Simulation summary

formula & space group & functional & remark & result \\
\hline
tetragonal Mn3Ni & I4/mmm & DFT (PBEsol) & doubtful & unit cell volume (8 atoms) 84.30 Å³; volume per atom 10.54 Å³ \\
cubic Ba2LuSbO6 & Fm-3m & PET-OMat-S (machine-learned potential) & - & unit cell volume (Z = 4) 598.6 Å³ \\
monoclinic TeSeO6 & P21/c & MACE-MPA-0+D3(BJ) (machine-learned potential) & - & unit cell volume 178.5 Å³; number of atoms in the cell 16 \\
rhombohedral Ba2SrV2O8 & R-3m & vdW-DF3-opt2 & - & unit cell volume (hexagonal axes) 598.0 Å³; number of atoms in the cell 39 \\
triclinic Y4Sc2WO12 & P1 & HSE06 hybrid DFT & - & unit cell volume (19 atoms) 242.6 Å³; volume per atom 12.77 Å³ \\
Tl3AsSe3 & R3m & vdW-DF2 & - & unit cell volume (hexagonal axes) 728.1 Å³; number of atoms in the cell 21 \\
cubic CsBa3SiCl3 & Pm-3m & r2SCAN meta-GGA & - & unit cell volume (Z = 1) 295.8 Å³ \\
cubic IrMn7 & Fm-3m & DFT (PBEsol) & - & unit cell volume 349.2 Å³; number of formula units Z 4 \\
orthorhombic CuMg4O5 & Pnnm & r2SCAN meta-GGA & - & unit cell volume (20 atoms) 187.6 Å³; volume per atom 9.380 Å³ \\
tetragonal MgRh2NiC & P4/mmm & rev-vdW-DF2 & - & unit cell volume 62.01 Å³; number of atoms in the cell 5 \\
monoclinic GeSi2S6 & C2/c & HSE06 hybrid DFT & - & unit cell volume 835.6 Å³; number of formula units Z 4; volume per atom 23.21 Å³ \\
cubic tungsten trioxide & - & DFT (PBEsol) & - & unit cell volume 55.23 Å³; number of formula units Z 1 \\